Calculated properties

| Compound | Space group | Theory | Remark | Result |
|---|---|---|---|---|
| CaBi3O6 | R-3, No. 148 | r2SCAN | - | elastic constant C11 117 GPa; elastic constant C12 39.9 GPa; elastic constant C13 78.9 GPa; elastic constant C33 188 GPa; elastic constant C44 32.4 GPa; elastic constant C14 11.1 GPa |
| K2Se2 | P-62m, No. 189 | r²SCAN+rVV10 | - | elastic constant C11 33.3 GPa; elastic constant C12 17.1 GPa; elastic constant C13 11.4 GPa; elastic constant C33 28.1 GPa; elastic constant C44 11.6 GPa |
| La2Fe2S5 | Cmc2_1, No. 36 | r²SCAN and PBEsol+U | - | elastic constant C11 144 GPa; elastic constant C12 62.4 GPa; elastic constant C13 54.6 GPa; elastic constant C22 130 GPa; elastic constant C23 46.1 GPa; elastic constant C33 115 GPa |
| Sr3AuSn3 | C2/m | r2SCAN | - | elastic constant C11 75.1 GPa; elastic constant C12 23.1 GPa; elastic constant C13 17.3 GPa; elastic constant C22 86.4 GPa; elastic constant C23 27.9 GPa; elastic constant C33 77.6 GPa |
| Ba2RhPd3In4 | P-4m2, No. 115 | r2SCAN | elastically unstable | elastic constant C11 88.9 GPa; elastic constant C12 50.4 GPa; elastic constant C13 64.0 GPa; elastic constant C33 88.3 GPa; elastic constant C44 8.5 GPa; elastic constant C66 -2.3 GPa |
| InSe2 | C2/m, No. 12 | r²SCAN+rVV10 | - | elastic constant C44 10.3 GPa; elastic constant C55 11.8 GPa; elastic constant C66 9.2 GPa; elastic constant C15 -0.1 GPa; elastic constant C25 -0.6 GPa; elastic constant C35 2.0 GPa |
| Zn4V2O9 | P2_1, No. 4 | r2SCAN | - | elastic constant C46 -1.5 GPa |
| LuCd3 | Cmcm | r2SCAN | - | elastic constant C11 85.4 GPa; elastic constant C12 52.0 GPa; elastic constant C13 50.7 GPa; elastic constant C22 107 GPa; elastic constant C23 35.9 GPa; elastic constant C33 130 GPa |
| Mg6Pd7Al16 | Fm-3m | r2SCAN | - | elastic constant C11 166 GPa; elastic constant C12 82.0 GPa; elastic constant C44 56.7 GPa |
| MnRh5Al4 | P4/mmm, No. 123 | r2SCAN | - | elastic constant C11 354 GPa; elastic constant C12 134 GPa; elastic constant C13 133 GPa; elastic constant C33 343 GPa; elastic constant C44 119 GPa; elastic constant C66 119 GPa |
| Y2Ag2Al3 | C2/m, No. 12 | r2SCAN | - | elastic constant C11 142 GPa; elastic constant C12 60.9 GPa; elastic constant C13 44.1 GPa; elastic constant C22 148 GPa; elastic constant C23 58.8 GPa; elastic constant C33 154 GPa |
| La2RhPt | P2_1/m, No. 11 | r2SCAN | - | elastic constant C46 4.4 GPa |
| Al2P2Se6 | R3, No. 146 | r²SCAN+rVV10 | - | elastic constant C15 -0.7 GPa |
| Ag9Al2Sn | P4/mmm | r2SCAN | - | elastic constant C11 117 GPa; elastic constant C12 94.6 GPa; elastic constant C13 88.9 GPa; elastic constant C33 115 GPa; elastic constant C44 40.5 GPa; elastic constant C66 48.6 GPa |
| Sr2NBr | R-3m, No. 166 | r2SCAN | - | elastic constant C11 96.3 GPa; elastic constant C12 30.8 GPa; elastic constant C13 26.6 GPa; elastic constant C33 91.3 GPa; elastic constant C44 28.8 GPa; elastic constant C14 6.5 GPa |
| CaY2VO6 | P1, No. 1 | r²SCAN+U | - | elastic constant C44 65.2 GPa; elastic constant C55 62.9 GPa; elastic constant C66 67.0 GPa; elastic constant C14 -0.9 GPa; elastic constant C15 11.8 GPa; elastic constant C16 3.4 GPa |
| Cr2GeTe6 | P-31m, No. 162 | r²SCAN+rVV10 | - | elastic constant C11 84.7 GPa; elastic constant C12 35.8 GPa; elastic constant C13 35.4 GPa; elastic constant C33 62.6 GPa; elastic constant C44 18.1 GPa; elastic constant C15 8.1 GPa |
| CuFeCr2O7 | P1, No. 1 | r²SCAN+U | - | elastic constant C11 181 GPa; elastic constant C12 85.6 GPa; elastic constant C13 65.0 GPa; elastic constant C22 163 GPa; elastic constant C23 59.2 GPa; elastic constant C33 160 GPa |
| Y2RhIrGa4 | Amm2 | r2SCAN | - | elastic constant C11 128 GPa; elastic constant C12 115 GPa; elastic constant C13 62.9 GPa; elastic constant C22 204 GPa; elastic constant C23 90.3 GPa; elastic constant C33 149 GPa |
| C11H11NO5Zn | P-1, No. 2 | r²SCAN+rVV10 | - | elastic constant C11 28.7 GPa; elastic constant C12 28.1 GPa; elastic constant C13 11.3 GPa; elastic constant C22 52.3 GPa; elastic constant C23 7.3 GPa; elastic constant C33 22.1 GPa |
| SmBi2O4Cl | P4/mmm, No. 123 | r2SCAN | - | elastic constant C11 175 GPa; elastic constant C12 89.7 GPa; elastic constant C13 31.1 GPa; elastic constant C33 88.3 GPa; elastic constant C44 19.4 GPa; elastic constant C66 84.5 GPa |
| Ti(N3)Cl3 | P-1, No. 2 | r²SCAN+rVV10 | - | elastic constant C45 -2.7 GPa; elastic constant C46 -1.6 GPa; elastic constant C56 -0.8 GPa |
| La4Ni3Pb4 | R3, No. 146 | r2SCAN | - | elastic constant C11 82.9 GPa; elastic constant C12 40.0 GPa; elastic constant C13 36.7 GPa; elastic constant C33 84.4 GPa; elastic constant C44 13.7 GPa; elastic constant C14 -1.8 GPa |
| Ag3AuZn | C2/m, No. 12 | r2SCAN | - | elastic constant C11 148 GPa; elastic constant C12 103 GPa; elastic constant C13 74.4 GPa; elastic constant C22 137 GPa; elastic constant C23 99.9 GPa; elastic constant C33 159 GPa |